IrMnTe<sub>4</sub> (P2/m); r2SCAN+rVV10; calculated layer band gap 0.00 eV
YBi2S4Cl (C2/m); r2SCAN+rVV10; electron mass within layers 0.24 m_e; electron density of states mass 0.30 m_e; effective density of conduction states at 300 K 4.1e+18 per cm³; distance to the next conduction band 0.69 eV; hole mass 1.0 m_e; hole mass within layers 0.79 m_e